Task: estimate the r2SCAN result for PdTi2S4 [Fd-3m].
Answer: colour CIELAB (L*) 74, colour CIELAB (a*) 5, colour CIELAB (b*) 15 and colour CIELAB (C*) 16

Task: estimate the r2SCAN+rVV10 result for a vertical antimonene/WS2 heterostructure of monolayers.
Answer: binding energy 13.64 meV/Å², spacing 3.638 Å and interface dipole -0.019 eV

Q: What does r2SCAN+rVV10 give for NiGaTe2 [I-42d]?
A: The bulk modulus is 58 GPa.

Q: What does PBEsol+D3 give for CaClI [C2/m] (at 2 GPa)?
A: The computed smallest direct gap is 3.938 eV.